{"formula": "BiAu4Pd5", "sg": "#123", "xc": "DFT-PBEsol", "cell volume V (10 atoms) [Å³]": 166.3}
{"formula": "Al2B3Sb5", "sg": "#160", "xc": "DFT-PBEsol", "cell volume V (hexagonal axes, Z = 3) [Å³]": 662.8}